First-principles data

With r²SCAN+rVV10, we obtain for Bi2InS4Cl (C2/m) an electron effective mass of 0.28 m₀.